We ran a learned potential, harmonic, on a structure that the potential relaxed and DFT didn't on NaPbMgInSe4 (space group Imma) and found that its ratio of the lowest phonon gap's upper edge to its lower (1 if there is no gap) by a learned potential is 1, its zero-point energy by a learned potential is 23.5 meV per atom and its vibrational entropy at 298 K by a learned potential is 323.2 J/(mol K).
We ran DFT (r2SCAN) on Mg2InGa6 (space group Immm) and found that its energy above hull is 47 meV/atom, its cohesive energy is 2.60 eV/atom, its states at Fermi level is 0.31 per eV per atom, its unenhanced Sommerfeld coefficient is 6.57 mJ/(mol K²) and its density is 5.40 g/cm³.
We ran r2SCAN+rVV10 on MnIn2SbSe6 (space group C2/c) and found that its energy above hull is 89 meV/atom, its cohesive energy is 3.30 eV/atom, its states at Fermi level is 0.30 per eV per atom, its unenhanced Sommerfeld coefficient is 7.0 mJ/(mol K²), its density is 5.49 g/cm³ and its formation energy with spin-orbit coupling is -0.522 eV/atom.
We ran DFT (r2SCAN) on TiNiAs (space group Pnma) and found that its energy above hull is 0.0 meV/atom, its cohesive energy is 4.89 eV/atom, its states at Fermi level is 0.65 per eV per atom, its unenhanced Sommerfeld coefficient is 4.62 mJ/(mol K²) and its density is 7.38 g/cm³.
We ran DFT (r2SCAN) on wurtzite-stannite Cu2HgGeS4 (space group Pmn21) and found that its vibrational entropy (50 K) is 42.4 J/(mol K), its vibrational entropy (100 K) is 101.6 J/(mol K), its vibrational entropy (200 K) is 199.2 J/(mol K), its vibrational entropy (298 K) is 268.8 J/(mol K), its vibrational entropy (600 K) is 401.6 J/(mol K) and its vibrational entropy (1000 K) is 502.4 J/(mol K).
When Cs4SiTe4 (space group P-43n) is calculated with r2SCAN+rVV10, the vibrational entropy (50 K) is 133.2 J/(mol K), the vibrational entropy (100 K) is 252.0 J/(mol K), the vibrational entropy (200 K) is 391.5 J/(mol K), the vibrational entropy (298 K) is 477.0 J/(mol K), the vibrational entropy (600 K) is 631.8 J/(mol K) and the vibrational entropy (1000 K) is 746.1 J/(mol K).
When Sn6Sb2AsTe3 (space group C2/m) is calculated with r2SCAN+rVV10, the energy above hull is 38 meV/atom, the cohesive energy is 3.20 eV/atom, the states at Fermi level is 0.55 per eV per atom, the unenhanced Sommerfeld coefficient is 15.5 mJ/(mol K²), the density is 6.78 g/cm³ and the formation energy with spin-orbit coupling is -0.118 eV/atom.
We ran PBEsol+DMFT on Co3Ni (space group Pmmn) and found that its electronic heat capacity coefficient γ is 73.60 mJ/(mol K²).
We ran PBEsol+DMFT on TaCo2Al (space group Fm-3m) and found that its electronic heat capacity coefficient γ is 19.424 mJ/(mol K²).
When awaruite (FeNi3) is calculated with DFT (r2SCAN), the isochoric heat capacity (50 K) is 12.4 J/(mol K), the isochoric heat capacity (100 K) is 49.2 J/(mol K), the isochoric heat capacity (200 K) is 82.0 J/(mol K), the isochoric heat capacity (298 K) is 91.2 J/(mol K), the isochoric heat capacity (600 K) is 97.6 J/(mol K) and the isochoric heat capacity (1000 K) is 98.8 J/(mol K).
When TaRuN2 (space group Pmm2) is calculated with PBEsol+DMFT, the electronic heat capacity coefficient γ is 3.332 mJ/(mol K²).
We ran PBEsol+DMFT on NbCoGa2 (space group P4/mmm) (-3% uniaxial strain along [100], other dimensions held) and found that its electronic heat capacity coefficient γ is 10.096 mJ/(mol K²).
We ran DFT (r2SCAN) on Zr2TiPd4As4 (space group Pm) and found that its energy above hull is 6 meV/atom, its cohesive energy is 4.86 eV/atom, its states at Fermi level is 0.15 per eV per atom, its unenhanced Sommerfeld coefficient is 3.8 mJ/(mol K²) and its density is 8.12 g/cm³.
We ran DFT (r2SCAN) on Sc5RuAl2 (space group Pbam) and found that its energy above hull is 37 meV/atom, its cohesive energy is 4.63 eV/atom, its states at Fermi level is 0.66 per eV per atom, its unenhanced Sommerfeld coefficient is 12.40 mJ/(mol K²) and its density is 3.93 g/cm³.
When Rh2Ru (space group Immm) is calculated with DFT (r2SCAN), the lowest optical phonon at the zone centre (negative if imaginary) is 154.8 cm⁻¹, the mean linear thermal expansion coefficient at 300 K is 7.661 10⁻⁶/K, the mean Grüneisen parameter at 300 K is 2.380, the heat capacity at constant pressure at 300 K is 73.47 J/(mol K) and the entropy at 298.15 K is 92.16 J/(mol K).
We ran a learned potential, quasi-harmonic to first order, at constant pressure, without any electrons' part, on a structure that the potential relaxed and DFT didn't on V3Cr2B6 (space group Cmmm) and found that its heat capacity at constant pressure at 300 K by a learned potential is 179 J/(mol K).